Simulation summary

crystal, space group, functional, result
PdS₂ (palladium disulfide), Pbca, DFT-LDA, cell volume V 210.9 Å³; number of atoms in the cell 12
YCrS3, R3c, r2SCAN meta-GGA, unit cell volume (hexagonal axes) 615.6 Å³; number of atoms in the cell 30